DFT results

crystal	symmetry	functional	result
CuSb4AlTe8	C2/m	rev-vdW-DF2	volume of the conventional unit cell 828.8 Å³; number of formula units Z 2
Ti5C4O	R-3m, No. 166	HISS	volume of the conventional unit cell (hexagonal axes) 295.5 Å³; number of atoms in the cell 30; volume per atom 9.851 Å³
TiPI	P3m1, No. 156	PBE+D3(BJ)	volume of the conventional unit cell (3 atoms) 68.58 Å³
Ba12V4O19	C2/m, No. 12	r2SCAN+U	volume of the conventional unit cell (70 atoms) 1256 Å³; volume per atom 17.94 Å³